PET-MAD-S 1.6 (machine-learned potential) gives ZnSiAs2 [R3m] (-2% biaxial strain in the (11-20) plane) a minimum optical phonon frequency ω$_{min}$ at the Γ point (imaginary modes negative) of 61.24 cm⁻¹.